compound & symmetry & system & functional & remark & formation energy from the elements [eV/atom] \\
\hline
InSnO$_{2}$ & R$\bar{3}$m & - & SevenNet-0 (machine-learned potential) & - & -1.28 \\
Ir$_{x}$Pd$_{1-x}$Ge (x = 0.75) & Pnma & random alloy & DFT-r2SCAN & - & -0.39 \\
SrCaRhGa & R3m & - & r²SCAN+rVV10 & - & -0.50 \\
KNaTl$_{2}$Si$_{2}$ & P4mm & - & LAK & doubtful: it includes the strain energy of another functional's geometry & 0.33 \\
WRu$_{2}$VC$_{4}$ & Pmm2 & - & LDA+SOC & doubtful: it includes the strain energy of another functional's geometry & 0.04 \\
SrCaGe4 & F-43m & - & DFT-r2SCAN & - & -0.37 \\
Sn$_{5}$Si$_{3}$Ge$_{2}$ & Cm & - & DFT-PBEsol & - & 0.11 \\
AuCuBi2O2Se2 & P-4m2 & - & DFT-r2SCAN & - & -0.65 \\
Rb4Au4Se2TeS & Imm2 & - & DFT-PBEsol & - & -0.66 \\
ZrRuFeSn & F$\bar{4}$3m & - & RPA@r²SCAN & - & -0.45 \\
MgPt$_{3}$S$_{8}$ & R$\bar{3}$m & - & rVV10 & - & -0.48 \\
Cu$_{3}$In$_{2}$GaSe$_{6}$ & C2 & - & DFT-r2SCAN & - & -0.56 \\
Na$_{3}$AlRu$_{2}$Si$_{2}$O$_{12}$ & I4$_{1}$/acd & - & DFT-r2SCAN & - & -2.15 \\
CsHo(SeO4)2 & P-3 & - & DFT-r2SCAN & - & -1.72 \\
Sr$_{2}$RuNbO$_{6}$ & P4/mmm & - & DFT-r2SCAN & - & -2.65 \\
L12 Pd3Sn & Pm-3m & - & r²SCAN+rVV10, corrected for spin-orbit coupling & - & -0.52 \\